Computed values

Ge2Nb3Ru3Si [P31m, #157] | DFT (r2SCAN) | quadrupole coupling size (Ru): 30.8 MHz | highest NQR line (Ru): 9.18 MHz | field gradient Vzz (Ge): 0.28 ×10²¹ V/m² | field gradient's asymmetry (Ge): 0.00 | quadrupole coupling size (Ge): 1.33 MHz | highest NQR line (Ge): 0.222 MHz
CuRbS3U [Cmcm, #63] | DFT (r2SCAN) | energy above hull: 0.0 meV/atom | cohesive energy: 4.67 eV/atom | density: 5.29 g/cm³ | formation energy with spin-orbit coupling: -1.518 eV/atom
Zr3Ni2Cu4 [P-62m] | DFT (r2SCAN) | elastic constant (C11): 214 GPa | elastic constant (C12): 112 GPa | elastic constant (C13): 128 GPa | elastic constant (C33): 183 GPa | elastic constant (C44): 60.0 GPa
ordered Ga0.75Al0.25Sb [Pmm2, #25] | hybrid DFT (HSE06) (remark: doubtful: it includes the strain energy of another functional's geometry) | energy of formation: -0.26 eV per atom